First-principles data

[HSE06, as a correction to r2SCAN+U+rVV10] Ca2NiWO6 [P21/c], (010) surface (remark: about 1.5 eV less on a face of like energy): surface ionisation energy by HSE06 = 7.45 eV, surface electron affinity by HSE06 at the most stable face = 3.19 eV
[HSE06, with the vacuum from r2SCAN+rVV10] Cu2HfCl6 [R-3], (0001)-oriented surface: surface ionisation energy by HSE06 = 7.03 eV, surface electron affinity by HSE06 at the most stable face = 3.47 eV